Calculated properties

| compound | symmetry | theory | AFQMC correction to the cohesive energy [eV/atom] |
|---|---|---|---|
| HgBeTe2 | I-42d | AFQMC on cohesion (against r2SCAN+rVV10) | -0.17 |